1. orthorhombic Li$_2$AlH$_5$ in Cmcm: r²SCAN shifted to the HSE06 gap photon energy hν at the 1 per micron onset of direct absorption 4.78 eV, calculated excess of the optical onset over the energy gap 0.72 eV, photon energy hν at the 10 per micron onset of direct absorption 5.71 eV, direct optical absorption coefficient α at λ = 589 nm 0.00 per μm, maximum theoretical PV efficiency for a 0.5-micrometer-thick absorber (direct absorption only) 0.0 %
2. C12H8Cl5NO in P-1: r²SCAN+rVV10 shifted to the HSE06 gap photon energy hν at the 1 per micron onset of direct absorption 4.31 eV, calculated excess of the optical onset over the energy gap 0.14 eV, photon energy hν at the 10 per micron onset of direct absorption 4.46 eV, direct optical absorption coefficient α at λ = 589 nm 0.00 per μm, maximum theoretical PV efficiency for a 0.5-micrometer-thick absorber (direct absorption only) 0.0 %
3. trigonal KTlF$_4$ in P3$_1$: r²SCAN shifted to the HSE06 gap photon energy hν at the 1 per micron onset of direct absorption 4.72 eV, calculated excess of the optical onset over the energy gap 0.36 eV, photon energy hν at the 10 per micron onset of direct absorption 5.19 eV, direct optical absorption coefficient α at λ = 589 nm 0.00 per μm, maximum theoretical PV efficiency for a 0.5-micrometer-thick absorber (direct absorption only) 0.0 %
4. La2MnO2Se2 in P-4m2: r²SCAN shifted to the HSE06 gap photon energy hν at the 1 per micron onset of direct absorption 3.40 eV, calculated excess of the optical onset over the energy gap 0.12 eV, photon energy hν at the 10 per micron onset of direct absorption 3.59 eV, direct optical absorption coefficient α at λ = 589 nm 0.00 per μm, maximum theoretical PV efficiency for a 0.5-micrometer-thick absorber (direct absorption only) 1.8 %
5. monoclinic NdGeBO$_5$ in P2$_1$/c: r²SCAN shifted to the HSE06 gap (remark: 4f levels left out) photon energy hν at the 1 per micron onset of direct absorption 6.54 eV, calculated excess of the optical onset over the energy gap 0.39 eV, photon energy hν at the 10 per micron onset of direct absorption 7.09 eV, direct optical absorption coefficient α at λ = 589 nm 0.00 per μm, maximum theoretical PV efficiency for a 0.5-micrometer-thick absorber (direct absorption only) 0.0 %
6. NaLi2Cl3 in I4/mmm: r²SCAN shifted to the HSE06 gap photon energy hν at the 1 per micron onset of direct absorption 7.17 eV, calculated excess of the optical onset over the energy gap 0.02 eV, photon energy hν at the 10 per micron onset of direct absorption 7.74 eV, direct optical absorption coefficient α at λ = 589 nm 0.00 per μm, maximum theoretical PV efficiency for a 0.5-micrometer-thick absorber (direct absorption only) 0.0 %
7. hexagonal Cs$_3$Rh$_2$H$_9$ in P6$_3$/mmc: r²SCAN shifted to the HSE06 gap photon energy hν at the 1 per micron onset of direct absorption 3.69 eV, calculated excess of the optical onset over the energy gap 0.08 eV, direct optical absorption coefficient α at λ = 589 nm 0.00 per μm, maximum theoretical PV efficiency for a 0.5-micrometer-thick absorber (direct absorption only) 0.6 %
8. BaHf(BO3)2 in R-3: r²SCAN shifted to the HSE06 gap photon energy hν at the 1 per micron onset of direct absorption 7.16 eV, calculated excess of the optical onset over the energy gap 0.54 eV, photon energy hν at the 10 per micron onset of direct absorption 7.36 eV, direct optical absorption coefficient α at λ = 589 nm 0.00 per μm, maximum theoretical PV efficiency for a 0.5-micrometer-thick absorber (direct absorption only) 0.0 %
9. HoO(NO3) in Pcca: r²SCAN+rVV10 shifted to the HSE06 gap (remark: 4f levels left out) photon energy hν at the 1 per micron onset of direct absorption 4.54 eV, calculated excess of the optical onset over the energy gap 0.05 eV, photon energy hν at the 10 per micron onset of direct absorption 4.94 eV, direct optical absorption coefficient α at λ = 589 nm 0.00 per μm, maximum theoretical PV efficiency for a 0.5-micrometer-thick absorber (direct absorption only) 0.0 %
10. monoclinic cupric bisulfate (Cu(HSO$_4$)$_2$) in P2$_1$/c: r²SCAN shifted to the HSE06 gap photon energy hν at the 1 per micron onset of direct absorption 4.24 eV, calculated excess of the optical onset over the energy gap 0.10 eV, photon energy hν at the 10 per micron onset of direct absorption 4.31 eV, direct optical absorption coefficient α at λ = 589 nm 0.00 per μm, maximum theoretical PV efficiency for a 0.5-micrometer-thick absorber (direct absorption only) 0.0 %